## bismuth diselenide (P6$_3$/mmc)
PBE+D3(BJ) results
volume of the unit cell (6 atoms): 160.7 Å³

## In2PAs (R3m)
GFN1-xTB (tight binding) results
unit-cell volume (hexagonal axes): 654.6 Å³
number of formula units Z: 6
volume per atom: 27.28 Å³

## LaBiAl$_2$O$_6$ (P$\bar{3}$m1)
PBE results
conventional cell volume (Z = 1): 135.3 Å³

## BaClBr (Pnma)
rev-vdW-DF2 results
unit cell volume (Z = 4): 401.4 Å³

## Cd$_5$S$_4$Se (I$\bar{4}$m2)
PET-OMAD-S (machine-learned potential) results
conventional cell volume: 507.7 Å³
number of formula units Z: 2

## NbIrNi4 (F-43m)
PBEsol results
volume of the unit cell: 284.0 Å³
number of atoms in the cell: 24

## CaHg$_2$Te (P4/mmm)
r2SCAN+rVV10 results
conventional cell volume (Z = 1): 128.6 Å³
volume per atom: 32.15 Å³

## SiBiTe$_3$ (P$\bar{3}$1m)
r2SCAN+D3(BJ) results
volume of the conventional unit cell: 336.9 Å³
number of formula units Z: 2
volume per atom: 33.69 Å³

## WMo$_2$ (P$\bar{3}$m1)
LDA results
volume of the conventional unit cell (3 atoms): 45.51 Å³

## MgInGa (F$\bar{4}$3m)
r2SCAN results
volume of the unit cell (12 atoms): 270.8 Å³
volume per atom: 22.57 Å³

## Ag$_2$ZnSnO$_4$ (P$\bar{3}$m1)
PBE results
unit-cell volume: 118.7 Å³
number of atoms in the cell: 8

## GeAlAsSe (P4/mmm)
r2SCAN results
unit cell volume (4 atoms): 79.44 Å³

## CsCl-type CoSi (Pm-3m)
PBEsol results
unit cell volume: 20.86 Å³
number of formula units Z: 1
volume per atom: 10.43 Å³

## Sn2Ge9C (P3m1)
SevenNet-0 (machine-learned potential) results
remark: doubtful: it relaxed to a cell whose proportions differ from the given one's by over 8%
cell volume V (12 atoms): 279.7 Å³

## NbRh (P4/mmm)
PBEsol results
unit cell volume (2 atoms): 30.66 Å³

## Sc$_2$SSe$_2$ (Immm)
PBEsol results
unit cell volume: 222.9 Å³
number of formula units Z: 2